First-principles data

r²SCAN+SOC gives BaBiO2(NO3) [Cm] an Eg (r2SCAN+SOC) of 2.48 eV.
r²SCAN+rVV10 gives Na3SmEr2Te6 [C2/m] an energy separation ΔE to the next valence band of 0.00 eV.
r²SCAN+U gives NaCu2SnF8 [Cmmm] a DOS at the Fermi level of 0.32 per eV per atom.
r2SCAN predicts that Pt9AgZn2 [P4/mmm] has a free-carrier plasma frequency of 5.00 eV, a Fermi velocity vF (rms) of 4.14 ×10⁵ m/s, an interconnect figure of merit ρλ of 9.03 ×10⁻¹⁶ Ω m², a min. plasma freq. of 4.80 eV, a largest principal value of ωp of 5.11 eV and a ρλ along the most favorable axis of 8.65 ×10⁻¹⁶ Ω m².
PBEsol predicts that V3Zn3C [Fd-3m] has a total magnetic moment per atom of 0.00 μB per atom.
r²SCAN+rVV10 predicts that the monoclinic TaSb2 (20-1)/cubic SrSe (100) interface (remark: this method failed a lab check: work of separation) has an ideal work of separation (W_sep) of 0.44 J/m2.
r2SCAN predicts that the (110) surface plane of Ti5Te [Cmmm] (terminated by a half-occupied layer of Te over Ti) has a work function Φ of 3.73 eV.
r²SCAN with HSE06's shift predicts that amorphous B66Zr22Si12 oxynitride with 17% N (remark: a learned potential made the glass) has a theoretical Tauc gap of 4.758 eV and a n(633 nm) of 1.761.
r²SCAN+rVV10 gives La2AlTe [Cmcm] (remark: metallic, and in good metals electrons carry most of the heat) a bulk/shear modulus ratio of 1.83, a longitudinal elastic wave velocity (vl) of 4.11 km s⁻¹, a vt of 2.31 km s⁻¹, a mean acoustic wave velocity of 2.57 km s⁻¹, a Debye temp. of 241 K and a minimum lattice thermal conductivity of 0.48 W m⁻¹ K⁻¹.
r2SCAN predicts that Ru2IrGa3 [P4/mmm] has a mean atoms-in-molecules (AIM) charge on Ru of -0.58 e, a mean atoms-in-molecules (AIM) charge on Ir of -0.90 e and a mean atoms-in-molecules (AIM) charge on Ga of 0.68 e.
r²SCAN+SOC predicts that holes in CaFe2O4-type SrIn2O4 has a (S²σ/τ)_max at T = 300 K of 26 ×10¹⁰ W/(m K² s), a (S²σ/τ)_max at T = 600 K of 29 ×10¹⁰ W/(m K² s) and a (S²σ/τ)_max at T = 900 K of 28 ×10¹⁰ W/(m K² s).
r²SCAN shifted to the HSE06 gap predicts that SrAl2TiO6 [C2/c] has a photon energy hν at the 1 per micron onset of direct absorption of 5.90 eV, a theoretical optical absorption onset relative to Eg of 0.10 eV, a photon energy hν at the 10 per micron onset of direct absorption of 6.24 eV, an absorption coefficient at 589 nm from direct transitions of 0.00 per μm and an ideal solar cell efficiency for a 0.5 μm thick absorber with direct absorption only of 0.0 %.